Computed values

formula  space group  method  depth of the n-type pinning level below E_C [eV]
Ag6W3O8(TeO3)4  C2/c  r²SCAN with HSE06 band edges  2.21